First-principles data

CoNaO$_4$Pt (Pnma) by HSE => calculated band gap 2.68 eV
Au$_2$La$_2$Pt (C2/m) by r²SCAN => unscreened intraband plasma energy 3.12 eV, smallest eigenvalue of the unscreened plasma frequency tensor 2.62 eV, energy of the lowest-lying plasmon 11.73 eV, −ε′/ε″ (633 nm) 0.18, total solar absorptance of an opaque surface 45 %, daylight transmission at 10 nm thickness 40 %
Mn3In2I8 (C2/m) by r2SCAN+U+rVV10 => E$_{hull}$ 68 meV atom⁻¹, density 4.74 g/cm³, SOC-corrected formation energy -0.662 eV per atom
Cs$_2$PtSeTe (Imm2) by r2SCAN+rVV10 => m*$_{DOS}$ (electrons) 2.5 m_e, N$_c$ at room temperature 1e+20 cm⁻³, energy distance from the lowest conduction band to the next 1.47 eV, hole effective mass m$_h$* 1.1 m_e, m*$_{DOS}$,h 1.1 m_e, VB effective density of states at room temperature 3e+19 cm⁻³
B$_2$FeO$_6$Sn (R-3) by HSE => calculated band gap 2.93 eV
glassy As$_{48}$Se$_{26}$Si$_8$Te$_{18}$ by r2SCAN+rVV10 (remark: a learned potential made the glass) => density 4.59 g/cm³
GeNa$_2$S$_4$Zn (I-4) by r²SCAN => K/μ 3.35, longitudinal elastic wave velocity (v$_l$) 4.21 km/s, transverse speed of sound 1.95 km/s, Debye velocity 2.19 km/s, Debye characteristic temperature 230 K, κ$_{min}$ 0.56 W/mK
Ba$_3$Nb$_2$O$_9$Zn (P-3m1), vacant zinc site by r2SCAN with HSE06 band edges => N$_{unpaired}$ (q = +4) 0.00, N$_{unpaired}$ (q = +3) 1, N$_{unpaired}$ (q = +2) 0.00, N$_{unpaired}$ (q = -2) 0.00
Ga$_3$Mn$_5$ (Cmmm) by r²SCAN => density 7.10 g/cm³, energy relative to competing phases 25 meV atom⁻¹, atomization energy per atom 3.26 eV per atom, density of states at the Fermi level 0.58 per eV per atom
InMo$_2$O$_8$V (P-3m1) by r2SCAN+U (remark: has imaginary modes; without LO-TO splitting) => highest optical phonon frequency at Γ 957 cm-1
CdZnO2 (Pna21), O vacancy, site 4a at 0.06 0.61 0.36, in the growth that favours it most by r2SCAN with HSE06 band edges (remark: further charges may be stable) => formation energy for E$_F$ in the middle of the band gap -0.23 eV
LuN$_2$Y (P-3m1) by r²SCAN => calculated band gap 0.40 eV